Within r2SCAN, TiIr2O6 in P-421m is found to have a theoretical density of 9.20 g cm⁻³, an E_hull (compound itself excluded from the hull) of 47 meV/atom, a cohesive energy of the solid of 5.69 eV/atom and a density of states at the Fermi level of 0.40 per eV per atom.
the CaLa2Cu6 (10-11) surface in P6/mmm was studied in r2SCAN, where its work function Φ equals 2.91 eV.
Zr4InGe7 in I-4m2 was studied in r2SCAN, where its volume per atom equals 18.7 Å3/atom.
Within r2SCAN+rVV10, KErTe2 in R-3m (remark: 4f levels left out) is found to have an energy above the convex hull of 0.0 meV/atom, a theoretical density of 5.60 g cm⁻³ and a heat of formation with spin-orbit effects included of -1.623 eV/atom.
NaCuTe in P4/nmm was studied in r2SCAN + SOC, where its undoped thermopower at 600 K with ∇T along a equals -464 μV K⁻¹, its undoped thermopower at 900 K with ∇T along a equals -324 μV K⁻¹, its intrinsic S_cc(600 K) equals -835 μV K⁻¹ and its intrinsic S_cc(900 K) equals -612 μV K⁻¹.
Within r2SCAN, Ba3CaGa3 in P63/mmc is found to have a degree of current spin polarization (negative when minority-spin dominated) of 0.00 %, a minimum directional plasma frequency of 1.61 eV, an ω_p (maximum over directions) of 1.89 eV, a resistivity–MFP product of 42.4 10⁻¹⁶ Ω m², a (ρλ)_min (best transport axis) of 38.4 10⁻¹⁶ Ω m² and a ρλ along the worst axis of 53.6 10⁻¹⁶ Ω m².
The (010) surface of NaInS2 in Pna21 was studied in r2SCAN, where its surface formation energy equals 0.48 J m-2.
A vacant Sb site (VSb) in CdAl4Sb4S in R3m (site 3a at 0 0 0.95, in the growth that favours it most) was studied in r2SCAN+rVV10 with HSE06 band edges (remark: further charges may be stable), where its defect formation energy at mid-gap equals 3.12 eV.
C12H21NO in P21 was studied in r2SCAN+rVV10, where its C11 equals 15.1 GPa, its C12 equals 11.0 GPa, its C13 equals 6.0 GPa, its C22 equals 27.9 GPa, its C23 equals 9.2 GPa and its C33 equals 17.4 GPa.
Experimentally, PbZnSiO4 (Pna21) has a density of 5.9 g/cm³ (larsenite). PbZnSiO4 in Pna21 was studied in r2SCAN, where its energy above the convex hull equals 0.0 meV/atom, its cohesive energy of the solid equals 5.08 eV/atom, its theoretical density equals 6.12 g cm⁻³ and its heat of formation with spin-orbit effects included equals -2.129 eV/atom.
SrMn3O(PO4)3 in P21/m was studied in r2SCAN+U, where its C46 equals -2.7 GPa.
AgTiF6 in P-1 was studied in r2SCAN, where its calculated E_g equals 1.05 eV.